First-principles data

Calculations on Sr3ZnAl (space group Cmcm) with r2SCAN+rVV10 yield a B0 of 23 GPa.
With r2SCAN+U, we obtain for Zn2V3O8 (space group P63mc) a B0 of 163 GPa.
Calculations on KBH4 (space group P42/nmc) with r2SCAN meta-GGA yield a B0 of 16 GPa.
Calculations on PmNiSi3 (space group I4mm) with r2SCAN meta-GGA yield a B0 of 121 GPa.
With r2SCAN+rVV10, we obtain for AuS (space group C2/m) (spin polarisation off) a B0 of 34 GPa.
With r2SCAN meta-GGA, we obtain for CrB-type YSi (space group Cmcm) a B0 of 93 GPa.
With r2SCAN+rVV10, we obtain for BiIn2AlS6 (space group C2/c) a B0 of 36 GPa.
Calculations on Cu3Co3Te2O12 (space group I213) with r2SCAN+U yield a B0 of 162 GPa.
Calculations on Pt7AlSi2 (space group I4/mmm) with r2SCAN meta-GGA yield a B0 of 235 GPa.
With GGA-PBEsol, we obtain for Ca2HfVSb4 (space group P2/m) a B0 of 59 GPa.
Calculations on Y3Co2Ge4 (space group C2/m) with r2SCAN meta-GGA yield a B0 of 98 GPa.
With r2SCAN meta-GGA, we obtain for Sr2Ag2NiO2Se2 (space group I4/mmm) a B0 of 76 GPa.
With r2SCAN meta-GGA, we obtain for Ti4Ta2Sn3C4 (space group R3m) a B0 of 161 GPa.
Calculations on AgLuZn (space group P-62m) with r2SCAN meta-GGA yield a B0 of 87 GPa.
With r2SCAN meta-GGA, we obtain for RhIrO4 (space group Cmmm) a B0 of 276 GPa.
Calculations on RbCuCrTe2 (space group I-4m2) with MACE-MPA-0 (machine-learned potential) yield a B0 of 22 GPa.
Calculations on Be2Cd3SSe4 (space group Imm2) with PET-MAD-S 1.6+D3(BJ) (machine-learned potential) yield a B0 of 60 GPa.
With r2SCAN meta-GGA, we obtain for Sr2(CN2)Cl2 (space group C2/m) a B0 of 46 GPa.
Calculations on Sr3In4Al2 (space group C2/m) with r2SCAN meta-GGA yield a B0 of 40 GPa.
With r2SCAN+U, we obtain for Bi2FeGaO6 (space group P1) a B0 of 82 GPa.
Calculations on Nb2GaC (space group R3m) with r2SCAN meta-GGA yield a B0 of 189 GPa.
With r2SCAN meta-GGA, we obtain for Hf2Ga (space group I4/mcm) a B0 of 125 GPa.
Calculations on chalcopyrite MgSnSb2 with r2SCAN+rVV10 yield a B0 of 42 GPa.
With r2SCAN+rVV10, we obtain for C6H4N3NaO3S (space group P21/c) a B0 of 13 GPa.
Calculations on CaZn(SO4)2 (space group C2/m) with r2SCAN meta-GGA yield a B0 of 65 GPa.
Calculations on SrZn11Al (space group C2/m) with r2SCAN meta-GGA yield a B0 of 76 GPa.
With r2SCAN+rVV10, we obtain for Ag2CdBr4 (space group Cmmm) a B0 of 34 GPa.
With r2SCAN+rVV10, we obtain for CuAlP2S6 (space group R3) a B0 of 37 GPa.
When Co2SiO4 (Fd-3m) is measured, the bulk modulus is 210 GPa (spinel, powder, static compression XRD). With r2SCAN+U, we obtain for spinel Co2SiO4 a B0 of 212 GPa.
With r2SCAN meta-GGA, we obtain for Sc4Ru2CuSn (space group R-3m) a B0 of 120 GPa.
Calculations on YRhInAl4 (space group P4/mmm) with r2SCAN meta-GGA yield a B0 of 98 GPa.
With r2SCAN+rVV10, we obtain for MgCdZnAs2 (space group P21/m) a B0 of 64 GPa.